Simulation summary

PBEsol predicts that ordered Cs0.5Rb0.5HgBi (P4mm) has a compression modulus of 15 GPa. r2SCAN predicts that CaZn4Ga3 (P4/mmm) has a compression modulus of 68 GPa. PET-OMat-S (machine-learned potential) gives Sn3GeSi2 (C222) a compression modulus of 48 GPa. r2SCAN gives Y12Co6Ni (Im-3) a compression modulus of 51 GPa. r2SCAN gives GaVO4 (I-43d) a compression modulus of 46 GPa. SG4 gives Mg2Ag3PdZn2 (Fmmm) a compression modulus of 100 GPa. r2SCAN predicts that BaC2O4·H2O (C2/m) has a compression modulus of 45 GPa. SevenNet-0 (machine-learned potential) predicts that MoCr5 (Cmmm) has a compression modulus of 195 GPa. r2SCAN predicts that Y3IrAl3Si2 (P-62m) has a compression modulus of 106 GPa. r2SCAN gives Y3Ir2PdIn3 (P-62m) a compression modulus of 111 GPa. r2SCAN gives Y2Ni3PdAs4 (P-4m2) a compression modulus of 131 GPa. PBEsol gives Mn2Ir3Ge (P-3m1) (at 6 GPa) a compression modulus of 274 GPa. r2SCAN gives Ti6MnSn2 (P-62m) a compression modulus of 112 GPa. r2SCAN predicts that MnPd6Al (P4/mmm) has a compression modulus of 171 GPa. r2SCAN+rVV10 gives Sr2BiBr (R-3m) a compression modulus of 25 GPa. r2SCAN predicts that magnesium tin nitride (Pna2_1) has a compression modulus of 133 GPa. r2SCAN gives Ir2CdGa (Fm-3m) a compression modulus of 216 GPa. PBEsol gives C3Si5Ge8 (R3m) a compression modulus of 95 GPa. HSE06 predicts that InCrGaF6 (C2) has a compression modulus of 28 GPa. r2SCAN gives Ca3YIn2 (Pmc2_1) a compression modulus of 36 GPa. PBEsol predicts that NaGaGeO4 (I-4) has a compression modulus of 47 GPa. r2SCAN+rVV10 gives ordered Ba0.75Sr0.25Te (Cmmm) a compression modulus of 33 GPa. r2SCAN predicts that YFe2SiC (Cmcm) has a compression modulus of 142 GPa. SevenNet-0 (machine-learned potential) gives ordered Ru2Si0.5Ge0.5 (Pmn2_1) a compression modulus of 233 GPa. r2SCAN+rVV10 predicts that C22H28Ag2N4O10S2 (P-1) has a compression modulus of 23 GPa. r2SCAN gives YSc3Se4 (Cmmm) a compression modulus of 87 GPa. r2SCAN predicts that Mn3Fe8Si5 (Pm-3m) has a compression modulus of 236 GPa. r2SCAN predicts that Ti2V3C4 (C2/m) has a compression modulus of 235 GPa. r2SCAN gives magnesium telluride (R3m) a compression modulus of 38 GPa. r2SCAN predicts that Ni2PbGa2 (P63/mmc) (on the lattice of Pt2PbGa2) has a compression modulus of 38 GPa. r2SCAN+U gives KMnH2BP2O9 (P2_1/c) a compression modulus of 53 GPa. r2SCAN gives strontium yttrium oxide (P-6) a compression modulus of 114 GPa.